Calculated properties

Compound & Space group & System & Functional & Remark & Result \\
\hline
tetragonal BaBiCa & I4/mmm, no. 139 & - & r2SCAN+rVV10 & - & elastic stiffness C11 56.0 GPa; elastic stiffness C12 21.3 GPa; elastic stiffness C13 11.8 GPa; elastic stiffness C33 67.7 GPa; elastic stiffness C44 16.3 GPa; elastic stiffness C66 34.4 GPa \\
trigonal Al2CoLa3O9 & P-3m1, no. 164 & - & r2SCAN+U & - & convex hull distance ΔE_hull 3 meV/atom; ρ 6.87 g/cm^3 \\
triclinic O13Sr5Ti5 & P-1, no. 2 & - & HSE & - & maximum absolute local magnetic moment on Ti (atomic-sphere integration) 0.69 μ_B \\
triclinic Ag2F7Zn2 & P-1, no. 2 & - & r²SCAN & - & bulk modulus B0 24 GPa \\
monoclinic C26H39Cl2DyN2O4 & C2, no. 5 & - & r2SCAN+rVV10 & - & mh* (∥ b) 33 m₀ \\
amorphous C62H21Si17 at 2.788 g/cm³ & - & - & r2SCAN+rVV10 & a learned potential made the glass; the glass is under strong stress & cell pressure 15.2 GPa \\
AgTe2 & P63/mmc & - & r2SCAN+rVV10 & - & Ag 4d contribution to N(EF) in states per eV per Ag atom 0.14; Te 5s contribution to N(EF) in states per eV per Te atom 0.015; Te 5p contribution to N(EF) in states per eV per Te atom 0.58 \\
Tb2SiO5 & P21/c & - & r²SCAN & - & ρ 7.02 g/cm^3; energy above the convex hull of competing phases -37 meV/atom \\
tetragonal Pd2Zr & I4/mmm, no. 139 & - & r2SCAN, with independent particles & - & optical constant k of the film at 365 nm 2.53; film RI at 365 nm 3.71 \\
Mo(N3)3 & Pm-3m & u: 3.5, j: 0.2, double counting: following, bands: r2scan, kelvin: 600 & r2SCAN+DMFT at 600 K with U = 3.5 eV and J = 0.2 eV & - & magnetic-ion contribution to the states at the poorer edge of the DMFT gap (0 if there is no gap or a wide band sets it) 0.00 % \\
cubic HfLa7 & Fm-3m, no. 225 & - & r²SCAN & - & formation energy from the elements 0.13 eV/atom \\
orthorhombic Cu2GeSe3 & - & Ru_Cu center, on 1 of 10 sublattice sites & r²SCAN & - & substitution energy 1.75 eV \\
K3CuO2 & Ibam & - & r2SCAN+D3(BJ) & - & volume per atom 19.2 Å3/atom \\
tetragonal CaIn5Pd & P4/mmm, no. 123 & neutral v_In center (12-fold site), supercell size: 28 atoms, reference: pure elements & r2SCAN+SOC & doubtful: it includes the strain energy of another functional's geometry & energy of formation 0.98 eV \\
monoclinic BiSc4Se2 & P2_1/m, no. 11 & neutral v_Bi center, supercell size: 28 atoms, reference: pure elements & r2SCAN+SOC & doubtful: it includes the strain energy of another functional's geometry & energy of formation 3.05 eV \\
tetragonal GeRh2SiY & I4mm, no. 107 & - & r²SCAN & - & ΔSC 0.034 meV; λL 55 nm; superconducting coherence length 2100 nm; electronic heat capacity coefficient renormalised by electron-phonon coupling 8.3 mJ/(K² mol of formula units); density of states at the Fermi level for both spins 0.51 per eV per atom; ωp 4.2 eV \\